r2SCAN+rVV10, for the best-conducting or the mean polarisation gives La4Sb2Te [#122] (remark: above a zero of ε1 at 0.53 eV that is too damped to count) an energy of the lowest plasmon for the best-conducting or the mean polarisation of 13.81 eV.
PBEsol, for the best-conducting or the mean polarisation predicts that Li13Mg3Pd5Ge5Te3 [R3m] (wavelength: 633, thickness: 10) has an energy of the lowest plasmon for the best-conducting or the mean polarisation of 1.97 eV.
r2SCAN+rVV10, for the best-conducting or the mean polarisation gives CsCl-type CaHg (remark: above a zero of ε1 at 4.08 eV that is too damped to count) an energy of the lowest plasmon for the best-conducting or the mean polarisation of 6.95 eV.
r2SCAN, for the best-conducting or the mean polarisation predicts that Hf2NbTc3 [#123] (remark: above a zero of ε1 at 1.54 eV that is too damped to count) has an energy of the lowest plasmon for the best-conducting or the mean polarisation of 11.99 eV.
r2SCAN, for the best-conducting or the mean polarisation gives B15H2La2Sr [#139] an energy of the lowest plasmon for the best-conducting or the mean polarisation of 1.61 eV.